Computed values

We ran DFT (r2SCAN) on BaAuInSn<sub>2</sub> (Imm2) and found that its energy above the ground-state hull is 1 meV/atom, its cohesion energy is 3.47 eV per atom, its Fermi-level density of states is 0.32 per eV per atom, its unenhanced Sommerfeld coefficient γ is 3.80 mJ/(mol K²), its theoretical density is 8.04 g/cm3 and its SOC-corrected formation energy is -0.602 eV per atom.
We ran DFT (r2SCAN) on ZrNbZn<sub>6</sub> (P4/mmm) and found that its energy above the ground-state hull is 27 meV/atom, its cohesion energy is 2.86 eV per atom, its Fermi-level density of states is 0.47 per eV per atom, its unenhanced Sommerfeld coefficient γ is 8.96 mJ/(mol K²) and its theoretical density is 7.66 g/cm3.
When YFe (Pnma) is calculated with DFT (r2SCAN), the energy above the ground-state hull is 124 meV/atom, the cohesion energy is 4.28 eV per atom, the Fermi-level density of states is 0.76 per eV per atom, the unenhanced Sommerfeld coefficient γ is 3.56 mJ/(mol K²) and the theoretical density is 5.44 g/cm3.
We ran r2SCAN+rVV10 on La<sub>2</sub>GaAs (Cmcm) and found that its energy above the ground-state hull is 24 meV/atom, its cohesion energy is 4.87 eV per atom, its Fermi-level density of states is 0.53 per eV per atom, its unenhanced Sommerfeld coefficient γ is 4.96 mJ/(mol K²) and its theoretical density is 5.98 g/cm3.
We ran DFT (r2SCAN) on RbAu<sub>2</sub>Pb<sub>2</sub> (C2/m) and found that its energy above the ground-state hull is 0.0 meV/atom, its cohesion energy is 2.91 eV per atom, its Fermi-level density of states is 0.32 per eV per atom, its unenhanced Sommerfeld coefficient γ is 3.75 mJ/(mol K²), its theoretical density is 9.60 g/cm3 and its SOC-corrected formation energy is -0.253 eV per atom.
We ran DFT (r2SCAN) on Na<sub>3</sub>VO<sub>4</sub>·3H<sub>2</sub>O (R3) and found that its phonon entropy at 100 K is 66 J/(mol K), its phonon entropy at 200 K is 175 J/(mol K), its phonon entropy at 298 K is 267 J/(mol K), its phonon entropy at 600 K is 468 J/(mol K) and its phonon entropy at 1000 K is 641 J/(mol K).
When Ni<sub>2</sub>AgSb (P4/mmm) is calculated with PBEsol+DMFT, the electronic heat capacity coefficient is 7.988 mJ/(mol K²).
When ordered Mg<sub>0.25</sub>Cd<sub>0.75</sub>Se (P-43m) is calculated with DFT (r2SCAN), the lowest zone-center optical phonon frequency (negative if imaginary) is 42.14 cm^-1, the linear CTE α<sub>avg</sub> (300 K) is 4.731 ppm/K, the Grüneisen coefficient at a temperature of 300 K is 0.520, the heat capacity at 300 K under constant pressure is 47.68 J/(mol K) and the entropy at 298.15 K is 80.42 J/(mol K).